First-principles data

According to r2SCAN+D4, Ti2Sb3S4 (space group P21/m, no. 11) has a unit-cell volume of 842.4 Å³ and a number of atoms in the cell of 36.
At the PET-OMat-S (machine-learned potential) level, gallium telluride (Ga2Te3) (space group Fddd, no. 70) shows a unit-cell volume (Z = 16) of 2395 Å³.
According to PBEsol, gallium aluminum nitride (GaAlN2) (space group Pm, no. 6) has a unit-cell volume (12 atoms) of 106.2 Å³.
At the r2SCAN+U level, Fe2TiO5 (space group C2/c) shows a unit-cell volume of 335.7 Å³ and a number of formula units Z of 4.
At the r2SCAN level, Cu2MoO4(O2) (space group P2/c) shows a unit-cell volume of 240.5 Å³ and a number of formula units Z of 2.
At the r2SCAN level, intermetallic Nb3W6Ta2Mo (space group Immm, no. 71) shows a unit-cell volume (24 atoms) of 397.9 Å³.
At the HSE06 level, SrH2O (space group P4/nmm, no. 129) shows a unit-cell volume (8 atoms) of 91.76 Å³.
At the r2SCAN level, calcium silicide (Ca3Si4) (space group P21/m, no. 11) shows a unit-cell volume of 316.0 Å³, a number of atoms in the cell of 14 and a volume per atom of 22.57 Å³.